| compound | symmetry | method | cell volume [Å³] | number of atoms in the cell |
|---|---|---|---|---|
| krypton | Fm-3m | HSE06+D3 | 218.2 | 4 |